| Crystal | Symmetry | Theory | Result |
|---|---|---|---|
| tetragonal Mn-Fe-Ir compound Mn₂FeIr | I4̄m2 | DFT-r2SCAN | unit-cell volume 107.8 Å³; number of formula units Z 2; volume per atom 13.47 Å³ |
| MoAl | P4/nmm | DFT-PBEsol | unit cell volume (Z = 2) 60.27 Å³ |
| trigonal Rb₃LaSb₂O₆ | P3̄m1 | DFT-r2SCAN | volume of the conventional unit cell (12 atoms) 257.4 Å³ |
| TbPdIn | P-62m | DFT-r2SCAN | conventional cell volume (9 atoms) 195.9 Å³; volume per atom 21.77 Å³ |
| tetragonal MgHgSn₂P₄ (magnesium mercury tin phosphide) | I4̄ | DFT (LDA) | unit cell volume 393.2 Å³; number of formula units Z 2 |
| orthorhombic TaPd₂Ge₃ (tantalum palladium germanide) | Pmn2₁ | DFT-r2SCAN | unit-cell volume (12 atoms) 202.1 Å³ |
| monoclinic PtPdNi₂Si₄ (platinum palladium nickel silicide) | Pm | revPBE | conventional cell volume (8 atoms) 112.2 Å³ |
| cubic LiScCo₄Se₈ (lithium scandium cobalt selenide) | F4̄3m | PET-OMat-S (machine-learned potential) | conventional cell volume 1108 Å³; number of formula units Z 4 |
| tetragonal Nb₄AlB (niobium aluminum boride) | P4/mcc | DFT-PBEsol | unit cell volume (Z = 2) 182.7 Å³; volume per atom 15.23 Å³ |
| rhombohedral In₄GaP₅ (indium gallium phosphide) | R3m | DFT-PBEsol | cell volume V (hexagonal axes, 30 atoms) 730.1 Å³; volume per atom 24.34 Å³ |
| orthorhombic YPdGe₂ (yttrium palladium germanide) | Cmcm | DFT-r2SCAN | cell volume V (Z = 4) 310.0 Å³; volume per atom 19.38 Å³ |
| monoclinic Y₃Al₄N₇ (yttrium aluminum nitride) | C2/m | DFT-r2SCAN | volume of the unit cell 319.5 Å³; number of atoms in the cell 28 |